Crystal & Space group & Functional & Layer electron affinity [eV] & Layer thickness between outermost nuclei [Å] & Layer strain when freed [%] & Layer spacing in the crystal [Å] & Shortest contact between layers [Å] \\
\hline
rhombohedral Bi2Se2S & R-3m & r²SCAN+rVV10 & 5.00 & 6.82 & -0.3 & 9.66 & 3.71 \\